{"formula": "Co21B6Sb2", "sg": "Fm-3m", "xc": "r2SCAN meta-GGA", "unscreened plasma energy of free electrons [eV]": 2.62, "sunlight absorbed by an opaque piece [%]": 40, "daylight through a 10 nm film [%]": 22, "mean interband ε2 from 800 to 2500 nm": 46}
{"formula": "CaLaCu2Ge4", "sg": "Amm2", "xc": "r2SCAN meta-GGA", "interband ε2 (3 eV)": 14, "interband ε2 (5 eV)": 8.1}
{"formula": "LuOs3B2", "sg": "P6/mmm", "xc": "r2SCAN meta-GGA", "shear modulus [GPa]": 136, "Young's modulus [GPa]": 350, "Poisson ratio": 0.29, "density [g/cm³]": 16.2, "hydrostatic bulk modulus [GPa]": 280, "universal anisotropy index": 0.22}
{"formula": "VMo2", "sg": "C2/m", "xc": "r2SCAN meta-GGA", "formation energy [eV/atom]": -0.13}
{"formula": "YHfRu2", "sg": "P4/mmm", "xc": "r2SCAN meta-GGA", "colour CIELAB (L*)": 75, "colour CIELAB (a*)": 2, "colour CIELAB (b*)": 8, "colour CIELAB (C*)": 8}
{"formula": "BiInSn2Se5", "sg": "Cmc21", "xc": "r²SCAN+rVV10", "hole mass (along c) [m_e]": 0.58, "hole mass (along a) [m_e]": 0.73, "hole mass (along b) [m_e]": 2.3}
{"formula": "ScPdBi", "sg": "P63/mmc", "xc": "r2SCAN meta-GGA", "remark": "the magnetic order is undecided", "largest atomic moment [μB]": 0.35, "magnetisation [T]": 0.10, "size of the spin polarisation at Fermi level [%]": 6, "lead of parallel spins over the best other order [meV per magnetic atom]": 2.3}
{"formula": "Rb3WO3F3", "sg": "R3", "xc": "DFT (PBEsol)", "electron effective mass [m_e]": 2.55}
{"formula": "LiAuI6", "sg": "P-1", "xc": "r²SCAN+rVV10", "field gradient's asymmetry (Li)": 0.61}
{"formula": "TlLaP2S6", "sg": "P21/c", "xc": "r²SCAN+rVV10", "bulk modulus [GPa]": 31}
{"formula": "NiAlIrO6", "sg": "P-31c", "xc": "HSE06 hybrid DFT", "computed gap of one spin [eV]": 0.73}
{"formula": "WC-type TaN", "case": "migration of the Zr_{Ta}–v_{Ta} pair", "xc": "r2SCAN meta-GGA", "migration barrier (in all three dimensions) [eV]": 4.15, "top of the highest hop in which the guest moves [eV]": 2.08}
{"formula": "C2H3KN8O2", "sg": "P-1", "xc": "r²SCAN+rVV10", "energy above hull [meV/atom]": 365, "cohesive energy [eV/atom]": 4.42, "density [g/cm³]": 2.06}
{"formula": "CaGeO3 perovskite", "sg": "Pnma", "case": "conduction electrons", "xc": "HSE06+SOC", "Seebeck coefficient at 300 K (doping 1e+18 per cm³) [μV/K]": -391, "Seebeck coefficient at 300 K (doping 1e+19 per cm³) [μV/K]": -202, "Seebeck coefficient at 300 K (doping 1e+20 per cm³) [μV/K]": -62}
{"formula": "Sc2InPuO8", "sg": "Cmmm", "xc": "r2SCAN meta-GGA", "distance to the next valence band of its spin [eV]": 0.02}
{"formula": "Fr2NiI5", "sg": "I4mm", "xc": "r²SCAN+U+rVV10", "Curie temperature [K]": 82, "mean field temperature [K]": 104, "Curie Weiss temperature [K]": 104, "magnon bandwidth [meV]": 98, "spin wave stiffness [meV Å²]": 561, "exchange stiffness [pJ/m]": 0.62}
{"formula": "half-Heusler MgPtSb", "xc": "r2SCAN meta-GGA", "reflectance (450 nm) [%]": 27, "reflectance (550 nm) [%]": 15, "reflectance (633 nm) [%]": 54, "reflectance (650 nm) [%]": 60}
{"formula": "(01-12) Bi10Se3 surface", "sg": "R-3m", "case": "Se termination above Bi, Bi, Bi and Bi", "xc": "r²SCAN+rVV10", "surface energy [J/m2]": 0.60}
{"formula": "CsNa2Pu2Br7", "sg": "I4/mmm", "xc": "r²SCAN+rVV10", "formation energy [eV/atom]": -1.80}
{"formula": "CsZn4P3", "sg": "P4/mmm", "case": "cadmium substitutional on zinc, site fraction 1/16", "xc": "r²SCAN+D3(BJ)", "computed widest gap near the Fermi level [eV]": 0.420, "computed gap between filled and empty levels [eV]": 0.420}
{"formula": "TlZnScF6", "sg": "Imma", "xc": "r2SCAN meta-GGA", "field gradient Vzz (Sc) [×10²¹ V/m²]": -2.01, "field gradient's asymmetry (Sc)": 0.83, "quadrupole coupling size (Sc) [MHz]": 10.7, "highest NQR line (Sc) [MHz]": 2.12}
{"formula": "ZnSe", "case": "selenium divacancy", "xc": "HSE06 hybrid DFT", "binding energy (positive if they attract) (v_Se(+2) + v_Se(+2) → v_Se–v_Se(+4)) [eV]": -1.48, "binding energy (positive if they attract) (v_Se(0) + v_Se(+2) → v_Se–v_Se(+2)) [eV]": 0.45, "binding energy (positive if they attract) (v_Se(0) + v_Se(0) → v_Se–v_Se(0)) [eV]": 0.45}
{"formula": "KPO2NH", "sg": "R-3", "xc": "r2SCAN meta-GGA", "field gradient Vzz (K) [×10²¹ V/m²]": -0.82, "field gradient's asymmetry (K)": 0.91, "quadrupole coupling size (K) [MHz]": 1.20, "highest NQR line (K) [MHz]": 0.679, "field gradient Vzz (P) [×10²¹ V/m²]": -5.05, "field gradient's asymmetry (P)": 0.69}
{"formula": "CrNbSe5", "sg": "P21/m", "xc": "r²SCAN+rVV10", "quadrupole coupling size (Nb) [MHz]": 19.4, "highest NQR line (Nb) [MHz]": 3.22}